tetragonal Ba-Au-Al compound Ba₂AuAl₇ [P4̄m2] / r2SCAN / number of electrons in occupied 5p states per Ba atom: 5.9 / normalized first moment of the occupied Ba 5p projected density of states about E_F: -13.34 eV / number of electrons in occupied 5d states per Au atom: 9.6 / normalized first moment of the occupied Au 5d projected density of states about E_F: -4.94 eV / number of electrons in occupied 3p states per Al atom: 2.4 / normalized first moment of the occupied Al 3p projected density of states about E_F: -2.76 eV
trigonal radium magnesium antimonide RaMg₂Sb₂ [P3̄m1] / r2SCAN+rVV10 / number of electrons in occupied 5s states per Sb atom: 1.8 / Sb 5s-band center vs. VBM (occupied states): -8.47 eV / number of electrons in occupied 5p states per Sb atom: 5.0 / Sb 5p-band center vs. VBM (occupied states): -1.60 eV
Ca2YZn [P4mm] / r2SCAN / number of electrons in occupied 4d states per Y atom: 2.6 / normalized first moment of the occupied Y 4d projected density of states about E_F: -1.13 eV / number of electrons in occupied 3d states per Zn atom: 10 / normalized first moment of the occupied Zn 3d projected density of states about E_F: -7.18 eV
hexagonal Nb-Mn-Ga compound Nb₆MnGa₂ [P6̄2m] / r2SCAN / number of electrons in occupied 4d states per Nb atom: 4.2 / normalized first moment of the occupied Nb 4d projected density of states about E_F: -1.89 eV / number of electrons in occupied 3d states per Mn atom: 5.8 / normalized first moment of the occupied Mn 3d projected density of states about E_F: -2.04 eV / number of electrons in occupied 4s states per Ga atom: 1.0 / normalized first moment of the occupied Ga 4s projected density of states about E_F: -6.88 eV
orthorhombic copper platinum gallium oxide CuPtGaO₄ [Imma] / r2SCAN+U / number of electrons in occupied 4p states per Ga atom: 0.7 / Ga 4p-band center vs. VBM (occupied states): -5.71 eV / number of electrons in occupied 2p states per O atom: 4.9 / O 2p-band center vs. VBM (occupied states): -4.89 eV
Lu3AlO6 [R-3] / r2SCAN / number of electrons in occupied 2p states per O atom: 5.0 / O 2p-band center vs. VBM (occupied states): -2.15 eV
monoclinic C₃₀H₃₀Fe₂N₆O₁₁ [C2] / r2SCAN+rVV10 / number of electrons in occupied 2p states per C atom: 2.7 / C 2p-band center vs. VBM (occupied states): -5.71 eV / number of electrons in occupied 2p states per O atom: 4.7 / O 2p-band center vs. VBM (occupied states): -3.52 eV
Mg2AgAu5 [Pbam] / r2SCAN / number of electrons in occupied 4d states per Ag atom: 9.9 / normalized first moment of the occupied Ag 4d projected density of states about E_F: -5.07 eV / number of electrons in occupied 5d states per Au atom: 9.8 / normalized first moment of the occupied Au 5d projected density of states about E_F: -4.82 eV
Ta3VGa2C2 [P3m1] / r2SCAN / number of electrons in occupied 4p states per Ga atom: 2.2 / normalized first moment of the occupied Ga 4p projected density of states about E_F: -3.50 eV / number of electrons in occupied 2p states per C atom: 3.3 / normalized first moment of the occupied C 2p projected density of states about E_F: -5.14 eV
hexagonal Mn₅Ge₃B [P6₃/mcm] / r2SCAN / number of electrons in occupied 2p states per B atom: 2.6 / normalized first moment of the occupied B 2p projected density of states about E_F: -4.27 eV
monoclinic CsHS₂O₆F₂ [C2/c] / r2SCAN / number of electrons in occupied 2p states per O atom: 4.8 / O 2p-band center vs. VBM (occupied states): -2.54 eV / number of electrons in occupied 2p states per F atom: 5.4 / F 2p-band center vs. VBM (occupied states): -4.62 eV
La2AgSbS5 [Cmc21] / r2SCAN / number of electrons in occupied 4d states per Ag atom: 9.8 / Ag 4d-band center vs. VBM (occupied states): -4.17 eV / number of electrons in occupied 5d states per La atom: 1.7 / number of electrons in occupied 4f states per La atom: 0.2 / La 4f-band center vs. VBM (occupied states): -2.18 eV / number of electrons in occupied 5s states per Sb atom: 1.9